First-principles data

Task: estimate the vdW-DF2 result for the (010) surface of Pb6S2SeTe3 (C2/m) (19.7 Å film).
Answer: conduction band minimum below the vacuum level 4.42 eV

Q: What does rev-vdW-DF2 give for the (11-20) GaAlBi2 surface (#160) (film thickness 11.2 Å)?
A: The conduction band minimum below the vacuum level is 4.28 eV.

Q: What does DFT (r2SCAN) give for the (0001) surface of AgF (P63/mmc) (ending in half a plane of F over Ag, from the bulk band edges)?
A: The conduction band minimum below the vacuum level is 7.05 eV.

Q: What does r2SCAN+SOC give for the (110) surface of HfSnS3Se (Imm2) (15.6 Å film)?
A: The conduction band minimum below the vacuum level is 5.33 eV.